Simulation summary

PSI [P2₁2₁2₁] by r2SCAN+rVV10 -> energy separation between the two highest valence bands 0.00 eV
LaMgCu₂Al [I-4m2] by DFT-r2SCAN -> shortest Cu–Cu distance 2.50 Å, minimum Cu–Al interatomic distance 2.61 Å, minimum Mg–Cu interatomic distance 2.61 Å, minimum La–Cu interatomic distance 3.22 Å
PtO₂(110) [Pnnm] deposited on BaTe(100) [Fm-3m] by r2SCAN+rVV10 -> work of separation 1.64 J m⁻², smallest cross-interface atomic separation 2.38 Å, interfacial dipole 3.56 eV
Hf2Ga [I4/mcm] by DFT-r2SCAN -> reflectivity (450 nm) 47 %, reflectivity (550 nm) 40 %, reflectivity (633 nm) 44 %, reflectivity (650 nm) 45 %